Calculated properties

r²SCAN run on orthorhombic RbCa2GaO4 (Cmcm, #63) finished: unit-cell volume (Z = 4) = 484.8 Å³
EAM (force field) run on rhombohedral Ti2FeAl3 (R-3m, #166) (remark: doubtful: it relaxed to a cell whose proportions differ from the given one's by over 8%) finished: volume of the unit cell (hexagonal axes) = 287.1 Å³, number of formula units Z = 3
r²SCAN run on monoclinic BaSrP2O6 (Cm, #8) finished: volume of the conventional unit cell = 311.5 Å³, number of formula units Z = 2
r2SCAN+rVV10 run on trigonal BaCuO2 (P3121, #152) finished: unit cell volume (12 atoms) = 191.6 Å³
r²SCAN run on monoclinic Pb3Zr2TiO9 (Cm, #8) finished: unit cell volume (30 atoms) = 423.9 Å³
r²SCAN run on Ti6CO2 (Pnnm) finished: volume of the conventional unit cell (18 atoms) = 222.8 Å³
HSEsol run on trigonal WTiSi2C4 (P3m1, #156) finished: cell volume = 91.30 Å³, number of atoms in the cell = 8
Stillinger-Weber (force field) run on rhombohedral Cd2Zn2TeSe3 (R3m, #160) finished: cell volume (hexagonal axes) = 636.2 Å³, number of formula units Z = 3, volume per atom = 26.51 Å³
PET-MAD-S 1.6 (machine-learned potential) run on tetragonal LaPt2B2C (I4/mmm, #139) finished: cell volume (12 atoms) = 161.2 Å³
PBEsol run on tetragonal Rb3NiO2 (P42/mnm, #136) finished: unit cell volume = 282.1 Å³, number of formula units Z = 2, volume per atom = 23.51 Å³
r²SCAN run on tetragonal CaLaZn (I4mm, #107) finished: conventional cell volume (6 atoms) = 184.6 Å³, volume per atom = 30.76 Å³
MACE-MPA-0 (machine-learned potential) run on Sc8O8STe3 (P4/mmm) finished: unit cell volume (20 atoms) = 315.8 Å³
r²SCAN run on matlockite-type SrClF finished: unit-cell volume (6 atoms) = 118.7 Å³
MS2 run on Cd2SeTe (P3m1) finished: cell volume (4 atoms) = 126.2 Å³
PBEsol run on tetragonal Ta3Ru5B2 (P4/mbm, #127) finished: unit-cell volume (20 atoms) = 261.0 Å³
r2SCAN+D3(BJ) run on tetragonal Hf3Sc3Ru4Ga2 (I4/mmm, #139) finished: conventional cell volume = 406.4 Å³, number of atoms in the cell = 24